According to r²SCAN+rVV10, Ba3SnP3 (P2_1/c, #14) has a formation energy relative to the convex hull of 0.0 meV/atom, a cohesive energy (E_coh) of 4.09 eV atom⁻¹, a D_calc of 4.70 g/cm3 and a formation energy with SOC of -1.116 eV atom⁻¹.
According to r²SCAN+U+rVV10, KYVCl6 (P-31c) has a formation energy relative to the convex hull of 27 meV/atom and a D_calc of 2.54 g/cm3.
At the r²SCAN level, Rb2ZnPu3O12 (R-3m, #166) shows a formation energy relative to the convex hull of 61 meV/atom, a cohesive energy (E_coh) of 4.93 eV atom⁻¹, a D_calc of 6.32 g/cm3 and a formation energy with SOC of -2.418 eV atom⁻¹.
At the r²SCAN level, Li2ErYSe4 (P2/m, #10) (remark: 4f levels left out) shows a formation energy relative to the convex hull of 0.0 meV/atom and a D_calc of 5.31 g/cm3.